According to DFT-HSE06, Mg2NiPd3Al2 [I4mm] has a cell volume V of 233.0 Å³, a number of formula units Z of 2 and a volume per atom of 14.56 Å³.